Computed values

With PET-OMAD-S (machine-learned potential), we obtain for orthorhombic Hf4N8SnZr [Amm2, orthorhombic] (remark: doubtful: the cell and its end members may not have kept one structure) an energy of mixing from Hf2ZrN4 and Hf2SnN4 in the Cmcm structure of -6.926 meV/atom.